First-principles data

Compound & Symmetry & Case & Theory & Remark & Result \\
\hline
orthorhombic CaTiO3 & Pnma & La incorporated on the Ca sublattice & hybrid DFT (HSE06) & further charges may be stable; By its imaginary polar vibration the perfect crystal would distort at 0 K, and these numbers are for the undistorted form & (+1/0) defect level above the top of the valence band 3.92 eV; (+1/0) defect level below the bottom of the conduction band 0.00 eV \\
Li3H2F & Immm & - & DFT (PBEsol) & - & lowest ω_opt(Γ) (< 0 if imaginary) 273.4 cm^-1; average high-frequency dielectric constant 3.159; direction-averaged n(0) 1.777 \\
BaMgAg2Au & Imm2 & - & DFT (r2SCAN) & - & interband part of Im ε(ω) at a photon energy of 3 eV 4.9; interband part of Im ε(ω) at a photon energy of 5 eV 4.4 \\
Ti2NbFe3 & P4/mmm & - & DFT (r2SCAN) & - & N(EF) 0.79 per eV per atom \\
La2PdAg & Amm2 & - & DFT (r2SCAN) & - & CIE 1976 lightness 74; CIELAB a* -1; CIELAB b* 6; CIE 1976 a,b chroma 6 \\
TaOI3(1 0 0) slab & C2/m & - & r2SCAN+rVV10 & - & surface energy σ 0.17 J m⁻² \\
NaTl-type LiGa (110) on orthorhombic AlTaO4 (010) & - & - & r2SCAN+rVV10 & - & minimum interfacial distance 1.87 Å; interface dipole 0.331 eV \\
CuMgGaTe3 & C222_1 & - & hybrid DFT (HSE06) & - & computed VBM–CBM gap 1.71 eV \\